DFT results

ordered Al0.5Ga0.5Te (Cm), +3% (001) biaxial strain by TM (remark: doubtful) -> mean electron mass 0.30 electron masses